* Sn₃Ba [I4/mmm]: MACE-MPA-0 (machine-learned potential) unit cell volume (Z = 8) 1041 Å³
* TaZr2 [P6/mmm]: SOGGA conventional cell volume 60.30 Å³, number of formula units Z 1
* Cu₄AgCo₃ [Pmm2]: GGA-PBEsol volume of the conventional unit cell (Z = 1) 93.62 Å³, volume per atom 11.70 Å³
* TlKI₂ [R3̄m]: MS2 unit cell volume (hexagonal axes) 527.9 Å³, number of atoms in the cell 12
* Cu₃Pt₂Ni [Pmmm]: GGA-PBEsol unit cell volume (Z = 1) 75.18 Å³
* AuK₄RbP₂ [R3̄m]: MACE-MPA-0+D3(BJ) (machine-learned potential) unit-cell volume (hexagonal axes, Z = 3) 693.5 Å³
* HfCs₂ClBr₅ [I4mm]: PET-OMat-S (machine-learned potential) volume of the unit cell (Z = 2) 696.9 Å³, volume per atom 38.72 Å³
* ZnHgCd₄Se₆ [P3m1]: MACE-MPA-0 (machine-learned potential) cell volume V (Z = 1) 351.1 Å³
* SnTiCa₂PN₃ [Pm]: r²SCAN volume of the conventional unit cell (Z = 1) 119.6 Å³
* AuPt [P3̄m1]: EAM (force field) cell volume 64.66 Å³, number of formula units Z 2
* TiAl3-type Pd3In [I4/mmm]: PET-OMat-S (machine-learned potential) volume of the unit cell (8 atoms) 131.6 Å³
* ZnHgSe₂ [Pna2₁]: HSE06 unit cell volume 417.5 Å³, number of atoms in the cell 16
* chalcopyrite copper gallium diselenide: CHGNet 0.3.0+D3(BJ) (machine-learned potential) unit-cell volume 345.8 Å³, number of formula units Z 4
* HfPdNiAl [P-6m2]: rSCAN unit cell volume (8 atoms) 123.8 Å³, volume per atom 15.48 Å³
* α-molybdenum disilicide: vdW-DF3-opt2 volume of the conventional unit cell 81.06 Å³, number of formula units Z 2, volume per atom 13.51 Å³
* TiNbWN3 [P-6]: r²SCAN cell volume 60.96 Å³, number of formula units Z 1, volume per atom 10.16 Å³
* Ge2BiGaS5 [P3m1]: r2SCAN+rVV10 cell volume V 189.2 Å³, number of formula units Z 1, volume per atom 21.02 Å³
* LuNa₃BrCl₅ [P1]: r2SCAN+D3(BJ)-ATM+SOC volume of the conventional unit cell (10 atoms) 260.9 Å³
* TiMg₂SiN₄ [Pmn2₁]: TM unit cell volume (Z = 2) 183.6 Å³, volume per atom 11.47 Å³
* NiFe₈ [I4/mmm]: r²SCAN cell volume 209.2 Å³, number of atoms in the cell 18
* Zn₂SiTe₄ [I4̄]: HSE06 unit cell volume 417.3 Å³, number of formula units Z 2
* LaCuO3 [Pm-3m]: SevenNet-0 (machine-learned potential) volume of the unit cell 58.07 Å³, number of atoms in the cell 5, volume per atom 11.61 Å³
* ReHf [Pm3̄m]: AM05 unit-cell volume 33.97 Å³, number of atoms in the cell 2, volume per atom 16.98 Å³
* In₂PAs [P3m1]: GFN1-xTB (tight binding) conventional cell volume (12 atoms) 327.3 Å³, volume per atom 27.27 Å³
* Y₂CaSrS₄ [P2/m]: r²SCAN cell volume V 182.9 Å³, number of formula units Z 1
* W₄ZnMg₃N₈ [C2/m]: PET-OMAD-S (machine-learned potential) unit cell volume (32 atoms) 309.8 Å³
* Cs2TaSI5 [I4mm]: MACE-MPA-0 (machine-learned potential) volume of the conventional unit cell (Z = 2) 886.9 Å³, volume per atom 49.27 Å³
* GaAgNaBO₄ [I4̄]: r²SCAN unit cell volume 175.0 Å³, number of atoms in the cell 16
* Cs2In3Br9 [P321]: r2SCAN+rVV10 unit cell volume (14 atoms) 465.4 Å³
* Hf₂GeN₄ [Imma]: r²SCAN conventional cell volume 341.2 Å³, number of formula units Z 4
* ZnKAs [P4/nmm]: r2SCAN+rVV10 unit cell volume (Z = 2) 141.9 Å³
* ZnMoN2 [P63/mmc]: GGA-PBEsol volume of the unit cell (Z = 2) 77.16 Å³, volume per atom 9.645 Å³